First-principles data

formula  space group  theory  remark  bulk-to-shear modulus ratio  longitudinal sound velocity [km/s]  sound velocity v_T (shear mode) [km/s]  mean acoustic wave velocity [km/s]  Debye temperature [K]  κ_ph,min [W m⁻¹ K⁻¹]
orthorhombic MnNbSi  Pnma, no. 62  r²SCAN  metallic, and in good metals electrons carry most of the heat  1.51  7.10  4.21  4.67  575  1.5